Simulation summary

According to r2SCAN+rVV10, Y$_2$TeSe$_2$ (Immm, orthorhombic) has an energy above hull of 14 meV/atom, a cohesive energy of 5.33 eV/atom, a density of 4.86 g/cm³ and a formation energy with spin-orbit coupling of -2.004 eV/atom.
According to r²SCAN, Tl$_2$U$_2$O$_7$ (C2/m, monoclinic) has an energy above hull of 33 meV/atom, a cohesive energy of 5.82 eV/atom, a density of 8.27 g/cm³ and a formation energy with spin-orbit coupling of -2.634 eV/atom.